First-principles data

tetragonal Mg2 S1 Se1 [#122], conduction electrons by HSE06 + SOC → S (600 K, doping 1e+18 cm⁻³) -398 μV K⁻¹, S (600 K, doping 1e+19 cm⁻³) -208 μV K⁻¹, S (600 K, doping 1e+20 cm⁻³) -71 μV K⁻¹
monoclinic Au2 F8 Ni1 [#14] by r²SCAN+U → formation energy relative to the convex hull 0.0 meV atom⁻¹, calculated density 6.62 g/cc, DFT+SOC formation energy -1.533 eV/atom
tetragonal Bi2 Br1 O4 Tl1 [#123] by HSE06 → computed smallest direct band-gap energy E_g,dir 3.04 eV, computed E_g (with SOC) 2.08 eV, computed spin-orbit-corrected direct band-gap energy 2.83 eV
BiInO3 [Pna21], N on O's site, site 4a at 0.05 0.61 0.46 by r²SCAN with HSE06 band edges → number of unpaired spins in charge state +1 0.00, number of unpaired spins in charge state 0 1, number of unpaired spins in charge state -1 0.00
L12 ScRh₃ by r2SCAN (remark: metallic, and in good metals electrons carry most of the heat) → Wiedemann–Franz electronic thermal conductivity at 300 K 52 W/m·K, Pugh's ductility index (B/G) 2.23, longitudinal wave velocity 5.74 km/s, transverse speed of sound 3.04 km/s, mean sound speed 3.40 km/s, θ_D 412 K, minimum phonon thermal conductivity 1.1 W/m·K
rhombohedral Cu3 Fe1 Ni3 [#160] by PBEsol → volume 10.9 Å^3/atom
rhombohedral C2 Cr2 N3 Ti3 [#166] by r2SCAN → density of states within about 0.4 eV of the Fermi energy 0.242 states/eV per atom, spin polarization P close to the Fermi level -12.51 %, highest spin moment of any atom 2.347 Bohr magnetons
tetragonal La1 Ni9 Si4 [#140] by r2SCAN → unscreened free-electron (Drude) plasma energy 3.01 eV, smallest principal Drude plasma energy ħω_p 2.65 eV, lowest plasmon energy 16.58 eV, LSPR quality factor −ε′/ε″ (λ = 633 nm) 0.13, solar absorptance of an opaque sample 39 %, T_lum (film thickness 10 nm) 32 %
rhombohedral O6 Ta1 V3 [#146] by r²SCAN+U → calculated density 6.59 g/cc, E_hull (compound itself excluded from the hull) -10 meV atom⁻¹
rhombohedral Ag1 Lu1 S2 [#166], P-for-S substitution (P_S) by r²SCAN, against HSE06's band edges → acceptor level above the VBM 1.08 eV, depth of the deepest CTL from the closest band edge 1.08 eV, acceptor-related photoluminescence band maximum ħω_max 1.49 eV, classical energy barrier to non-radiative capture at the defect 1.36 eV
rhombohedral Al2 Ga2 In1 Sb5 [#160] by PBEsol → volume 30.0 Å^3/atom
orthorhombic Ir1 Lu1 S1 Se2 [#62] by HSE06+D3 → E_form -1.33 eV/atom